Calculated properties

Within r2SCAN+rVV10, zinc hexafluoroantimonate (space group #2) is found to have an isochoric specific heat at 298 K of 0.562 J/(g K).
Within r2SCAN+U, V2MnCs2O6Br2 (space group #35) is found to have an isochoric specific heat at 298 K of 0.389 J/(g K).
Gd5As2O10I (space group #12) was studied in DFT-r2SCAN, where its isochoric specific heat at 298 K equals 0.303 J/(g K).
Within DFT-r2SCAN, Mg3SeO6 (space group #148) is found to have an isochoric specific heat at 298 K of 0.708 J/(g K).
beta-barium orthotitanate was studied in DFT-r2SCAN, where its isochoric specific heat at 298 K equals 0.371 J/(g K).
Within DFT-r2SCAN, MgGaO4B (space group #62) is found to have an isochoric specific heat at 298 K of 0.670 J/(g K).
Within r2SCAN+rVV10, MgCa4Se5 (space group #166) is found to have an isochoric specific heat at 298 K of 0.408 J/(g K).
Within DFT-r2SCAN, SnAg2SrF8 (space group #10) is found to have an isochoric specific heat at 298 K of 0.460 J/(g K).
strontium tetraphosphate (space group #2) was studied in DFT-r2SCAN, where its isochoric specific heat at 298 K equals 0.557 J/(g K).
Within r2SCAN+rVV10, Rb6OTe2 (space group P-3m1) is found to have an isochoric specific heat at 298 K of 0.280 J/(g K).
Within DFT-r2SCAN, SnBeAsP (space group #9) is found to have an isochoric specific heat at 298 K of 0.361 J/(g K).
zinc hexafluorotitanate (space group #148) was studied in DFT-r2SCAN, where its isochoric specific heat at 298 K equals 0.725 J/(g K).
VAlGd3S7 (space group #173) was studied in DFT-r2SCAN, where its isochoric specific heat at 298 K equals 0.348 J/(g K).
Within DFT-r2SCAN, PdLaSbO6 (space group #149) is found to have an isochoric specific heat at 298 K of 0.363 J/(g K).
alpha-KHF2 (space group I4/mcm) was studied in DFT-r2SCAN, where its isochoric specific heat at 298 K equals 0.892 J/(g K).
Within DFT-r2SCAN, Ba2CuHgO4 (space group P4/mmm) is found to have an isochoric specific heat at 298 K of 0.288 J/(g K).
Bi3Ba4KO (space group #140) was studied in r2SCAN+rVV10, where its isochoric specific heat at 298 K equals 0.177 J/(g K).
Within DFT-r2SCAN, CuAl3As2Se2 (space group P-4m2) is found to have an isochoric specific heat at 298 K of 0.397 J/(g K).
Within r2SCAN+rVV10, Ba6Te2Se3S (space group #12) is found to have an isochoric specific heat at 298 K of 0.218 J/(g K).
zinc-blende GaSb (space group F-43m) was studied in r2SCAN+rVV10, where its isochoric specific heat at 298 K equals 0.248 J/(g K).
NbZnLaBaO6 (space group #1) was studied in DFT-r2SCAN, where its isochoric specific heat at 298 K equals 0.388 J/(g K).
Within DFT-r2SCAN, Ca6Sn2NH (space group Fm-3m) is found to have an isochoric specific heat at 298 K of 0.441 J/(g K).
iron(II) titanate (space group #1) was studied in r2SCAN+U, where its isochoric specific heat at 298 K equals 0.628 J/(g K).
Within DFT-r2SCAN, AlBaSiH (space group #156) is found to have an isochoric specific heat at 298 K of 0.378 J/(g K).